crystal, space group, functional, result
Rb2RhCl2F4, I4/mmm, r2SCAN, nearest-neighbour bond length d(Rh–F) 1.91 Å; nearest-neighbour bond length d(Rh–Cl) 2.33 Å; nearest-neighbour bond length d(Rb–F) 3.19 Å
CeCu4Al, Cmmm, r2SCAN, nearest-neighbour bond length d(Cu–Al) 2.55 Å; nearest-neighbour bond length d(Ce–Cu) 2.92 Å
Y(HSeO3)(SeO3)·2H2O, P212121, r2SCAN+rVV10, nearest-neighbour bond length d(H–O) 0.97 Å; nearest-neighbour bond length d(Se–O) 1.68 Å; nearest-neighbour bond length d(Y–O) 2.27 Å
Na3PrY2Te6, C2/m, r2SCAN+rVV10, nearest-neighbour bond length d(Y–Te) 3.09 Å; nearest-neighbour bond length d(Na–Te) 3.17 Å; nearest-neighbour bond length d(Pr–Te) 3.18 Å
CsK2SbF6, R3, r2SCAN, nearest-neighbour bond length d(Sb–F) 2.04 Å; nearest-neighbour bond length d(K–F) 2.55 Å; nearest-neighbour bond length d(Cs–F) 2.92 Å
Zr2VPd, P4/mmm, r2SCAN, nearest-neighbour bond length d(Zr–V) 2.88 Å; nearest-neighbour bond length d(Zr–Pd) 2.90 Å
CuAuS, Cmcm, r2SCAN, nearest-neighbour bond length d(Cu–S) 2.18 Å; nearest-neighbour bond length d(Au–S) 2.32 Å
Ba2YbPuO6, C2/m, r2SCAN, nearest-neighbour bond length d(Pu–O) 2.13 Å; nearest-neighbour bond length d(Yb–O) 2.21 Å; nearest-neighbour bond length d(Ba–O) 2.71 Å
V5W2Ir, I4/mmm, r2SCAN, nearest-neighbour bond length d(V–Ir) 2.62 Å; distance between nearest vanadium atoms 2.62 Å; nearest-neighbour bond length d(V–W) 2.62 Å
BaGa, R-3m, r2SCAN+rVV10, distance between nearest gallium atoms 2.55 Å; nearest-neighbour bond length d(Ba–Ga) 3.49 Å
VMoSe2S2, P-6m2, r2SCAN+rVV10, nearest-neighbour bond length d(V–S) 2.38 Å; nearest-neighbour bond length d(Mo–Se) 2.52 Å
MnSn2O2Br2, C2/m, r2SCAN+U+rVV10, nearest-neighbour bond length d(Mn–O) 2.11 Å; nearest-neighbour bond length d(Sn–O) 2.18 Å; nearest-neighbour bond length d(Mn–Br) 2.70 Å
LaCrAs2, R-3m, r2SCAN, nearest-neighbour bond length d(Cr–As) 2.65 Å; nearest-neighbour bond length d(La–As) 3.01 Å
FrNiGaF6, Imma, r2SCAN+U, nearest-neighbour bond length d(Ga–F) 1.87 Å; nearest-neighbour bond length d(Ni–F) 1.97 Å; nearest-neighbour bond length d(Fr–F) 3.07 Å
Tl4CrI6, Cccm, r2SCAN+U+rVV10, nearest-neighbour bond length d(Cr–I) 2.75 Å; nearest-neighbour bond length d(Tl–I) 3.39 Å
Li2CeSnBr8, P-1, r2SCAN+rVV10, nearest-neighbour bond length d(Li–Br) 2.49 Å; nearest-neighbour bond length d(Ce–Br) 2.75 Å; nearest-neighbour bond length d(Sn–Br) 2.90 Å